Formula & Space group & Functional & Remark & Result & experimental value \\
\hline
LiHo3GeS7 & P6_3, No. 173 & r2SCAN & - & density 5.51 g/cm^3; energy relative to competing phases -1 meV/atom & density = 5.556 g/cm³ (hexagonal, X-ray density) \\
amorphous silicon phosphorus aluminum oxide (Si0.68P0.17Al0.15O2.01) & - & r2SCAN+rVV10 & a learned potential made the glass; the cells have voids & density 2.30 g/cm^3 & - \\